According to r2SCAN, hexagonal W3GaC2 (P63/mmc, No. 194) (16 GPa) has an average DOS within approximately ±0.4 eV of the Fermi level of 0.563 states/eV per atom.